Computed values

When rhombohedral Hf5Ga2N3 (R-3m, No. 166) is calculated with r2SCAN, the 4s-projected electron count per Ga site in the occupied bands is 1.1, the normalized first moment of the occupied Ga 4s projected density of states about EF is -6.44 eV, the 4p-projected electron count per Ga site in the occupied bands is 2.2, the normalized first moment of the occupied Ga 4p projected density of states about EF is -2.82 eV, the 5d-projected electron count per Hf site in the occupied bands is 2.7 and the normalized first moment of the occupied Hf 5d projected density of states about EF is -3.35 eV.
When tetragonal ZrHf2Mg2 (I4/mmm, No. 139) is calculated with r2SCAN, the 5d-projected electron count per Hf site in the occupied bands is 3.3, the normalized first moment of the occupied Hf 5d projected density of states about EF is -1.47 eV, the 4d-projected electron count per Zr site in the occupied bands is 3.1 and the normalized first moment of the occupied Zr 4d projected density of states about EF is -1.63 eV.
We ran r2SCAN on Sc2TiIn3 (Cmmm) and found that its 5p-projected electron count per In site in the occupied bands is 2.5 and its normalized first moment of the occupied In 5p projected density of states about EF is -2.75 eV.
We ran r2SCAN on tetragonal Ga2Ru3Ta (P4/mmm, No. 123) and found that its 4p-projected electron count per Ga site in the occupied bands is 2.1 and its normalized first moment of the occupied Ga 4p projected density of states about EF is -4.01 eV.
We ran r2SCAN on tetragonal InTh2 (I4/mcm, No. 140) and found that its 5p-projected electron count per In site in the occupied bands is 2.0 and its normalized first moment of the occupied In 5p projected density of states about EF is -1.86 eV.
When monoclinic Ga3Mn4Ti2 (C2/m, No. 12) is calculated with r2SCAN, the 3d-projected electron count per Ti site in the occupied bands is 3.0, the normalized first moment of the occupied Ti 3d projected density of states about EF is -1.62 eV, the 3d-projected electron count per Mn site in the occupied bands is 5.6, the normalized first moment of the occupied Mn 3d projected density of states about EF is -2.94 eV, the 4s-projected electron count per Ga site in the occupied bands is 1.3 and the normalized first moment of the occupied Ga 4s projected density of states about EF is -6.98 eV.
When monoclinic samarium hydroxide sulfate (P21/c, No. 14) is calculated with r2SCAN, the 2p-projected electron count per O site in the occupied bands is 4.9 and the DOS-weighted average of E − E_VBM over occupied O 2p states is -2.60 eV.
When monoclinic Cu2BaSe3 (P21/m, No. 11) is calculated with r2SCAN, the 5p-projected electron count per Ba site in the occupied bands is 6.0, the normalized first moment of the occupied Ba 5p projected density of states about EF is -13.14 eV, the 3d-projected electron count per Cu site in the occupied bands is 9.6, the normalized first moment of the occupied Cu 3d projected density of states about EF is -2.65 eV, the 4p-projected electron count per Se site in the occupied bands is 4.9 and the normalized first moment of the occupied Se 4p projected density of states about EF is -2.87 eV.
We ran r2SCAN on Ba2HfO4 (I4/mmm) and found that its 5p-projected electron count per Ba site in the occupied bands is 5.9, its DOS-weighted average of E − E_VBM over occupied Ba 5p states is -10.75 eV, its 5d-projected electron count per Hf site in the occupied bands is 1.8, its DOS-weighted average of E − E_VBM over occupied Hf 5d states is -2.69 eV, its 2p-projected electron count per O site in the occupied bands is 5.2 and its DOS-weighted average of E − E_VBM over occupied O 2p states is -1.51 eV.
We ran r²SCAN+rVV10 on tetragonal TiTl2I2Br4 (I4/mmm, No. 139) and found that its 6s-projected electron count per Tl site in the occupied bands is 2.0, its DOS-weighted average of E − E_VBM over occupied Tl 6s states is -4.13 eV, its 6p-projected electron count per Tl site in the occupied bands is 0.8, its 3d-projected electron count per Ti site in the occupied bands is 2.5, its DOS-weighted average of E − E_VBM over occupied Ti 3d states is -2.73 eV and its 5p-projected electron count per I site in the occupied bands is 5.2.
We ran r2SCAN on tetragonal SnMg4La5 (P4/mmm, No. 123) and found that its 5d-projected electron count per La site in the occupied bands is 2.6, its normalized first moment of the occupied La 5d projected density of states about EF is -1.19 eV, its 4f-projected electron count per La site in the occupied bands is 0.1, its normalized first moment of the occupied La 4f projected density of states about EF is -0.74 eV, its 5s-projected electron count per Sn site in the occupied bands is 1.4 and its normalized first moment of the occupied Sn 5s projected density of states about EF is -7.18 eV.
We ran r2SCAN on orthorhombic Gd2SrO4 (Pnma, No. 62) and found that its 5d-projected electron count per Gd site in the occupied bands is 1.2, its DOS-weighted average of E − E_VBM over occupied Gd 5d states is -2.07 eV, its 4f-projected electron count per Gd site in the occupied bands is 7.1, its DOS-weighted average of E − E_VBM over occupied Gd 4f states is -1.98 eV, its 2p-projected electron count per O site in the occupied bands is 5.0 and its DOS-weighted average of E − E_VBM over occupied O 2p states is -1.50 eV.